DFT results

Q: What does DFT (PBEsol) give for TiTaNbIr [F-43m] (-1.5% biaxial strain parallel to (001))?
A: The mean atomic volume is 15.6 Å3/atom.

Task: estimate the DFT (PBEsol) result for CsIn5Bi2 [P3m1].
Answer: mean atomic volume 35.0 Å3/atom

Q: What does DFT (r2SCAN) give for a randomly mixed alloy of Co21Ge0.5W1.5B6 [Fm-3m]?
A: The mean atomic volume is 9.7 Å3/atom.

Q: What does BEEF-vdW give for Rb2AuBr [P4/mmm]?
A: The mean atomic volume is 39.0 Å3/atom.

Q: What does PET-OMAD-S (machine-learned potential) give for FeNi3Al4 [P4/mmm] (-1.2% biaxial strain parallel to (100))?
A: The mean atomic volume is 11.5 Å3/atom.

Task: estimate the r2SCAN+U+rVV10 result for CuPdF5 [P1].
Answer: mean atomic volume 12.0 Å3/atom

Task: estimate the DFT (r2SCAN) result for FeN2 [Pnnm].
Answer: mean atomic volume 8.1 Å3/atom

Q: What does r2SCAN+rVV10 give for AgBi8Cu7O8Se2S6 [Pm]?
A: The mean atomic volume is 16.5 Å3/atom.

Q: What does DFT (r2SCAN) give for Ti2AuC [P63/mmc]?
A: The mean atomic volume is 13.8 Å3/atom.

Task: estimate the PET-OMAD-S (machine-learned potential) result for AgCuGa2Se4 [I-42m].
Answer: mean atomic volume 22.9 Å3/atom

Task: estimate the DFT (PBEsol) result for Ca2SiTe4 [P21/m].
Answer: mean atomic volume 30.7 Å3/atom

Q: What does r2SCAN+rVV10 give for Cs6TcP4 [P63mc]?
A: The mean atomic volume is 38.6 Å3/atom.

Task: estimate the PET-OMat-S (machine-learned potential) result for ordered Hf0.5Ti0.5Ir2Zn [P4/mmm] (P4/mmm site ordering, fraction of unlike pairs = 33%).
Answer: mean atomic volume 15.1 Å3/atom

Task: estimate the DFT (r2SCAN) result for BaNi9P5 [P63/mmc].
Answer: mean atomic volume 13.0 Å3/atom

Task: estimate the AM05 result for NaRhF6 [R-3] (-0.8% biaxial strain parallel to (0001)).
Answer: mean atomic volume 14.6 Å3/atom

Task: estimate the DFT (r2SCAN) result for CoNb4Se8 [P63/mmc].
Answer: mean atomic volume 20.4 Å3/atom

Task: estimate the DFT (r2SCAN) result for RbAgCuF6 [C2].
Answer: mean atomic volume 17.5 Å3/atom

Q: What does DFT (r2SCAN) give for AgVWO6 [P-31c]?
A: The mean atomic volume is 12.1 Å3/atom.

Q: What does DFT (PBEsol) give for LuSeH [P-6m2]?
A: The mean atomic volume is 15.0 Å3/atom.

Task: estimate the r2SCAN+rVV10 result for Li3Zr2TiRh3Sn2Ge [P4/nmm].
Answer: mean atomic volume 16.1 Å3/atom

Task: estimate the hybrid DFT (HSE06) result for CdY2Ag [P4/mmm] (+2.4% biaxial strain in the (001) plane).
Answer: mean atomic volume 26.1 Å3/atom

Q: What does DFT (r2SCAN) give for LaNi2B2C [I4/mmm]?
A: The mean atomic volume is 11.6 Å3/atom.

Task: estimate the DFT (r2SCAN) result for ordered Ga0.5Al0.5As0.5P0.5 [I212121].
Answer: mean atomic volume 21.6 Å3/atom

Task: estimate the DFT (r2SCAN) result for CsGe3TaO9 [P-6c2].
Answer: mean atomic volume 16.2 Å3/atom